Computed values

ordered Al0.5Ga0.5N [Pmc21] by PET-OMat-S (machine-learned potential) → cell volume V 89.43 Å³, number of atoms in the cell 8
Sr2RuAlO6 [Fm-3m] by HSE12s (remark: not the ground state) → unit cell volume 445.9 Å³, number of formula units Z 4
CaAl2S4 [I-4] by r²SCAN+rVV10 → volume of the unit cell (Z = 2) 314.7 Å³, volume per atom 22.48 Å³
ZrPt6Ag [P4/mmm] by DFT-PBEsol → unit-cell volume 124.9 Å³, number of formula units Z 1
BiTaSe4 [I41/a] by HISS+SOC → cell volume (Z = 4) 659.4 Å³
K3BrI2 [Imm2] by PET-OMat-S (machine-learned potential) → volume of the conventional unit cell (12 atoms) 713.1 Å³
Nb2Mn3Pt [P63/mmc] by DFT-PBEsol → unit cell volume (Z = 2) 161.8 Å³
Mg2ZrAlB8 [Pm] by DFT-r2SCAN → volume of the unit cell (Z = 3) 340.6 Å³
nickel by DFT-PBEsol → cell volume (4 atoms) 41.48 Å³
SnNb3C2Ge2 [Pmm2] by DFT-PBEsol → unit-cell volume (8 atoms) 144.7 Å³, volume per atom 18.08 Å³
VMnGe [P-62m] by DFT-r2SCAN → conventional cell volume 129.7 Å³, number of formula units Z 3, volume per atom 14.41 Å³
CrPd2Au [P4/mmm] by DFT-HSE06 → unit-cell volume 62.63 Å³, number of atoms in the cell 4
EuMgHF3 [Cmc21] by DFT-r2SCAN → unit cell volume (Z = 4) 318.2 Å³, volume per atom 13.26 Å³
C2H3N3S [P21/c] by r²SCAN+rVV10 → cell volume V (Z = 4) 388.1 Å³, volume per atom 10.78 Å³
Hf2Bi [C2/m] by DFT-r2SCAN → unit cell volume 281.8 Å³, number of atoms in the cell 12
EuIrGe3 [I4mm] by r²SCANh → unit cell volume 196.6 Å³, number of atoms in the cell 10